Computed values

PbTaSbO6 (F-43m)
functional: DFT-PBEsol
unit cell volume: 492.2 Å³
number of atoms in the cell: 36

NbPdGeSi (Pmn2_1)
functional: r2SCAN+D3(BJ)-ATM
unit cell volume (Z = 2): 130.2 Å³
volume per atom: 16.27 Å³

HfTiRu2 (Fm-3m)
functional: SevenNet-0 (machine-learned potential)
unit cell volume (16 atoms): 255.0 Å³

RaPdCl6 (R-3m)
functional: DFT-HSE06
unit cell volume (hexagonal axes): 657.5 Å³
number of formula units Z: 3

NbLi (Pmma)
functional: PET-OMAD-S (machine-learned potential)
unit cell volume (Z = 2): 67.61 Å³

NbW5Mo2 (I4/mmm)
functional: rMS-RPBEl
unit cell volume: 255.6 Å³
number of formula units Z: 2

V3ReW2P6 (P-31m)
functional: r2SCAN+SOC
unit cell volume (Z = 1): 164.3 Å³

KSr2Mg2O2F5 (I4/mmm)
functional: r2SCAN+rVV10
unit cell volume: 313.9 Å³
number of atoms in the cell: 24
volume per atom: 13.08 Å³